We ran PET-OMat-S (machine-learned potential) on Y4As2S3 (space group P-6m2, #187) and found that its volume of the conventional unit cell is 231.9 Å³ and its number of formula units Z is 1.